GGA-PBEsol gives Hf₃Co₂Ni₃ in #189 a conventional cell volume of 113.0 Å³, a number of formula units Z of 1 and a volume per atom of 14.12 Å³. GGA-PBEsol gives SrPd₂AsP in #107 a volume of the unit cell (10 atoms) of 182.7 Å³. PET-OMat-S (machine-learned potential) gives ZrMoN₂ in #166 a unit cell volume (hexagonal axes, 12 atoms) of 132.2 Å³. LDA gives carbon in #166 a unit cell volume (hexagonal axes, 12 atoms) of 107.2 Å³. GFN1-xTB (tight binding) predicts that ordered Ga₀.₇₅Al₀.₂₅P in #115 has a unit cell volume (8 atoms) of 177.9 Å³ and a volume per atom of 22.24 Å³. r2SCAN+rVV10 gives Mn₃Cr₂S₆ in #164 a cell volume of 191.8 Å³, a number of atoms in the cell of 11 and a volume per atom of 17.44 Å³. LDA gives KScO₂ in #129 a unit cell volume of 124.1 Å³ and a number of formula units Z of 2. r²SCAN predicts that Zr2AgSn in P4/mmm has a unit cell volume of 83.84 Å³ and a number of formula units Z of 1. r2SCAN+rVV10 gives anti-CdI2-type ditantalum carbide a unit-cell volume (3 atoms) of 41.13 Å³. r²SCAN predicts that VNi2Si in P21/m has a unit cell volume (8 atoms) of 91.55 Å³. r2SCAN+rVV10 predicts that TaAs₂S₂ in #166 has a unit-cell volume (hexagonal axes, Z = 3) of 324.8 Å³. GGA-PBEsol predicts that Lu4FeZn3 in P4/mmm has a unit cell volume of 153.4 Å³, a number of formula units Z of 1 and a volume per atom of 19.18 Å³. GGA-PBEsol gives HfTi2SnO8 in P3m1 a volume of the unit cell of 321.8 Å³ and a number of atoms in the cell of 12. r²SCAN gives TaMn₂Pt₃ in #123 a cell volume (6 atoms) of 91.26 Å³. r²SCAN predicts that L12 Fe3Ga in Pm-3m has a unit cell volume (Z = 1) of 48.28 Å³. GGA-PBEsol gives LiCa₂Ga in #225 a volume of the unit cell (Z = 4) of 408.1 Å³ and a volume per atom of 25.51 Å³. r2SCAN+D4 predicts that silicon diarsenide in #62 has a conventional cell volume (24 atoms) of 564.0 Å³. MACE-MPA-0 (machine-learned potential) predicts that ordered Mo₀.₅W₀.₅Ni₃Ga₂ in #139 has a unit cell volume (24 atoms) of 302.7 Å³. rev-vdW-DF2 predicts that Ge2Sb2S5 in P-3m1 has a unit cell volume (Z = 1) of 201.1 Å³. r2SCANh predicts that MgHgSi2P4 in I-4 has a volume of the conventional unit cell of 333.6 Å³ and a number of atoms in the cell of 16. r²SCAN gives Hf₂NiPt₅ in #38 a unit cell volume of 249.0 Å³ and a number of atoms in the cell of 16. rev-vdW-DF2 predicts that InB₃N₄ in #25 has a unit cell volume (8 atoms) of 91.24 Å³. PET-OMat-S (machine-learned potential) gives NbMo₃N₄ in #187 a cell volume V of 164.9 Å³ and a number of formula units Z of 2. GGA-PBE predicts that fcc cobalt metal has a conventional cell volume (4 atoms) of 43.64 Å³. r²SCAN gives hexagonal rhenium diboride a volume of the conventional unit cell of 54.48 Å³, a number of atoms in the cell of 6 and a volume per atom of 9.080 Å³. r²SCAN gives Ca₄Al₆PoO₁₂ in #217 a unit cell volume of 775.6 Å³, a number of formula units Z of 2 and a volume per atom of 16.86 Å³. HSE predicts that Mg₄Te₃S in #38 has a volume of the unit cell of 509.2 Å³ and a number of formula units Z of 2. r²SCAN predicts that Zr₆RhNi in #200 has a cell volume V of 157.6 Å³, a number of atoms in the cell of 8 and a volume per atom of 19.70 Å³. r²SCAN predicts that olivine Er₂ZnS₄ has a cell volume V (Z = 4) of 653.2 Å³ and a volume per atom of 23.33 Å³. AM05 gives orthorhombic caustic soda a cell volume of 130.5 Å³ and a number of atoms in the cell of 12. r²SCAN predicts that Y5Al3 in P63/mcm has a conventional cell volume of 442.9 Å³ and a number of atoms in the cell of 16. vdW-DF-C09 predicts that Ge₅S₄Se₆ in #164 has a cell volume V of 316.4 Å³ and a number of formula units Z of 1.